When tetragonal YFe2SiP (space group I4mm) is calculated with PBEsol, the volume of the unit cell is 138.8 Å³, the number of atoms in the cell is 10 and the volume per atom is 13.88 Å³.